First-principles data

## Mg2Pt5Si3 (space group Cmc21)
r²SCAN results
resistivity times mean free path along worst axis: 42.7 ×10⁻¹⁶ Ω m²

## Fd-3m Ge(110) on I-42d ZnSnAs2(110)
r2SCAN+rVV10 with dielectric-dependent hybrid r2SCAN band edges results
remark: not checked against measurements
valence offset (film less substrate): 0.38 eV
conduction offset (film less substrate): 0.36 eV